At the r2SCAN+rVV10 level, NpBrClF in R3m shows a depth of the other spin channel's band edge below the valence band maximum of 2.12 eV and an opposite-spin CBM relative to the overall CBM of 0.79 eV.

According to r2SCAN+U, K2CrH2F8 in P21/c has a depth of the other spin channel's band edge below the valence band maximum of 1.53 eV and an opposite-spin CBM relative to the overall CBM of 1.46 eV.

According to r2SCAN+U, ZnCr₂PaO₈ in F222 has a depth of the other spin channel's band edge below the valence band maximum of 1.85 eV and an opposite-spin CBM relative to the overall CBM of 0.80 eV.

According to r2SCAN+U, ZnNiO(AsO₄) in Pnma has a depth of the other spin channel's band edge below the valence band maximum of 0.24 eV and an opposite-spin CBM relative to the overall CBM of 1.98 eV.

At the r2SCAN+rVV10 level, C₁₁H₁₇CoNO₇S₂ in C2/c shows a depth of the other spin channel's band edge below the valence band maximum of 0.54 eV and an opposite-spin CBM relative to the overall CBM of 0.21 eV.

According to r2SCAN+U, Mn₃Cr₂Ge₃O₁₂ garnet has a depth of the other spin channel's band edge below the valence band maximum of 1.67 eV and an opposite-spin CBM relative to the overall CBM of 0.21 eV.

According to r2SCAN+U, Li₂VF₅·H₂O in P-1 has a depth of the other spin channel's band edge below the valence band maximum of 3.23 eV and an opposite-spin CBM relative to the overall CBM of 1.25 eV.

At the r2SCAN+rVV10 level, Rb3Sc3PaTe8 in R-3m shows a depth of the other spin channel's band edge below the valence band maximum of 0.70 eV and an opposite-spin CBM relative to the overall CBM of 0.06 eV.

At the r2SCAN+U level, FeVF₆ in R-3 shows a depth of the other spin channel's band edge below the valence band maximum of 2.65 eV and an opposite-spin CBM relative to the overall CBM of 1.89 eV.

According to r2SCAN+U, Rb₂Co(SO₄)₂·6H₂O Tutton's salt has a depth of the other spin channel's band edge below the valence band maximum of 0.32 eV and an opposite-spin CBM relative to the overall CBM of 0.94 eV.

At the r2SCAN+U level, Co₃SnO₈ in P6₃mc shows a depth of the other spin channel's band edge below the valence band maximum of 0.01 eV and an opposite-spin CBM relative to the overall CBM of 0.12 eV.

At the r2SCAN+U level, Mn₃OF₅ in Cm shows a depth of the other spin channel's band edge below the valence band maximum of 1.08 eV and an opposite-spin CBM relative to the overall CBM of 2.78 eV.